Calculated properties

[VASP (PBEsol)] ZnSe doped to 10^17.7 cm⁻³ with sodium and grown at 1000 °C with the anion chemical potential a fraction 1 of the way from the anion-poor to the anion-rich limit: log10 p (cm^-3) = 18.29, log10 of the number of compensating elementary charges per cm³ = 15.91, supersaturation Δμ = -0.496 eV
[VASP (PBEsol)] WSe2 doped to 10^17.5 cm⁻³ with arsenic and grown at 1025 °C with the anion chemical potential a fraction 0.25 of the way from the anion-poor to the anion-rich limit: log10 p (cm^-3) = 17.37, acceptor level above the valence band maximum = 0.0789 eV, supersaturation Δμ = -0.776 eV
[VASP (PBEsol with hybrid band edges)] germanium containing 10^20.3 gallium atoms per cm³, grown in a 10^−2 bar hydrogen atmosphere at 700 °C and then heat-treated at 675 °C: log10 p (cm^-3) = 20.30, log₁₀ of the solubility C_sol in cm⁻³ = 20.49
[our DFT code (r2SCAN)] WS2 doped to 10^20.27 cm⁻³ with niobium and grown at 1100 °C with the anion chemical potential a fraction 0.8 of the way from the anion-poor to the anion-rich limit: log10 p (cm^-3) = 20.27, supersaturation Δμ = -0.427 eV